First-principles data

1. ζ-Nb₂O₅, Sn-on-Nb substitution: HSE06 zero-phonon energy for electron capture at a centre of charge 0 3.02 eV, relaxation energy for electron capture in charge state 0 1.54 eV, ⟨ħω⟩ (e⁻ capture, initial q = 0) 50 meV, lower bound on the Huang–Rhys factor S for electron capture in charge state 0 31.0, classical nonradiative multiphonon (NMP) barrier for electron capture in charge state 0 0.36 eV, peak emission energy E_em for electron capture at charge 0 (if radiative) 1.49 eV
2. rhombohedral ordered Mg₀.₅Hg₀.₅O [#166], Li-on-Hg substitution: r2SCAN with HSE06 band edges (remark: further charges may be stable) zero-phonon energy for electron capture at a centre of charge 0 2.05 eV, relaxation energy for electron capture in charge state 0 0.64 eV, ⟨ħω⟩ (e⁻ capture, initial q = 0) 47 meV, lower bound on the Huang–Rhys factor S for electron capture in charge state 0 13.7, classical nonradiative multiphonon (NMP) barrier for electron capture in charge state 0 0.76 eV, peak emission energy E_em for electron capture at charge 0 (if radiative) 1.40 eV
3. monoclinic Al₇BN₈ [#8], interstitial As: r2SCAN with HSE06 band edges zero-phonon line energy E_ZPL for capture of a hole by the defect with charge 0 2.83 eV, mean phonon energy of the q → q + 1 hole-capture transition with q = 0 62 meV, peak photon energy emitted if hole capture by the 0 charge state is radiative 1.68 eV
4. Ba8Al10O5(BO3)12 [P-1], Mg on Al's site, site 2i at 0.4 0.37 0.19: r2SCAN with HSE06 band edges (remark: further charges may be stable) zero-phonon energy for electron capture at a centre of charge 0 4.44 eV, relaxation energy for electron capture in charge state 0 1.67 eV, ⟨ħω⟩ (e⁻ capture, initial q = 0) 82 meV, lower bound on the Huang–Rhys factor S for electron capture in charge state 0 20.2, classical nonradiative multiphonon (NMP) barrier for electron capture in charge state 0 1.15 eV, peak emission energy E_em for electron capture at charge 0 (if radiative) 2.77 eV
5. β-Si₃N₄ [#176], interstitial Au: r2SCAN with HSE06 band edges zero-phonon line energy E_ZPL for capture of a hole by the defect with charge 0 3.18 eV, E_rel (h⁺ capture at q = 0) 0.94 eV, mean phonon energy of the q → q + 1 hole-capture transition with q = 0 73 meV, lower limit of the Huang-Rhys parameter for hole capture at q = 0 12.7, classical NMP hole-capture barrier (initial charge state 0) 1.35 eV, peak photon energy emitted if hole capture by the 0 charge state is radiative 2.24 eV
6. monoclinic NbLuO₄ [#13], F-on-O substitution, 4g (0.25, 0.07, 0.59): r2SCAN with HSE06 band edges (remark: further charges may be stable) zero-phonon line energy E_ZPL for capture of a hole by the defect with charge 0 3.95 eV, E_rel (h⁺ capture at q = 0) 0.76 eV, mean phonon energy of the q → q + 1 hole-capture transition with q = 0 76 meV, lower limit of the Huang-Rhys parameter for hole capture at q = 0 10.0, peak photon energy emitted if hole capture by the 0 charge state is radiative 3.18 eV
7. 2H-WSe2 [P63/mmc], Sn on Se's site: HSE06 zero-phonon energy for electron capture at a centre of charge 0 0.86 eV, relaxation energy for electron capture in charge state 0 0.13 eV, ⟨ħω⟩ (e⁻ capture, initial q = 0) 16 meV, lower bound on the Huang–Rhys factor S for electron capture in charge state 0 8.4, classical nonradiative multiphonon (NMP) barrier for electron capture in charge state 0 0.98 eV, peak emission energy E_em for electron capture at charge 0 (if radiative) 0.73 eV
8. KTP-type KSnO₅P, C-on-O substitution, at (0.11, 0.82, 0.53), Wyckoff 4a: r2SCAN with HSE06 band edges zero-phonon energy for electron capture at a centre of charge +2 3.27 eV, relaxation energy for electron capture in charge state +2 1.51 eV, ⟨ħω⟩ (e⁻ capture, initial q = +2) 109 meV, classical nonradiative multiphonon (NMP) barrier for electron capture in charge state +2 0.51 eV, peak emission energy E_em for electron capture at charge +2 (if radiative) 1.76 eV, luminescence band width at 300 K for capture of an electron by the defect with charge +2 0.97 eV
9. Mg2GeO4 [Pnma], Al on Ge's site: r2SCAN with HSE06 band edges (remark: further charges may be stable) zero-phonon energy for electron capture at a centre of charge 0 3.40 eV, relaxation energy for electron capture in charge state 0 1.33 eV, ⟨ħω⟩ (e⁻ capture, initial q = 0) 64 meV, lower bound on the Huang–Rhys factor S for electron capture in charge state 0 20.6, classical nonradiative multiphonon (NMP) barrier for electron capture in charge state 0 0.80 eV, peak emission energy E_em for electron capture at charge 0 (if radiative) 2.07 eV
10. orthorhombic SrS₃ [#41], As-on-S substitution, at (0, 0, 0.46), Wyckoff 4a: r2SCAN+rVV10 with HSE06 band edges (remark: further charges may be stable) zero-phonon energy for electron capture at a centre of charge 0 1.12 eV, relaxation energy for electron capture in charge state 0 0.40 eV, ⟨ħω⟩ (e⁻ capture, initial q = 0) 24 meV, lower bound on the Huang–Rhys factor S for electron capture in charge state 0 16.4, classical nonradiative multiphonon (NMP) barrier for electron capture in charge state 0 0.32 eV, peak emission energy E_em for electron capture at charge 0 (if radiative) 0.72 eV
11. scheelite WCaO₄, W interstitial: r2SCAN with HSE06 band edges (remark: further charges may be stable) zero-phonon energy for electron capture at a centre of charge +3 3.36 eV, relaxation energy for electron capture in charge state +3 0.96 eV, ⟨ħω⟩ (e⁻ capture, initial q = +3) 47 meV, lower bound on the Huang–Rhys factor S for electron capture in charge state +3 20.4, peak emission energy E_em for electron capture at charge +3 (if radiative) 2.40 eV
12. tetragonal ZrBaO₃ [#140], missing Zr atom: r2SCAN with HSE06 band edges zero-phonon energy for electron capture at a centre of charge 0 2.97 eV, classical nonradiative multiphonon (NMP) barrier for electron capture in charge state 0 0.00 eV